First-principles data

Task: estimate the HSE06+D3 result for WO2 (P63/mmc).
Answer: net moment 0.00 μB/formula unit

Task: estimate the DFT (r2SCAN) result for ZrTi6Mo2 (P-3m1).
Answer: net moment 1.7 μB/formula unit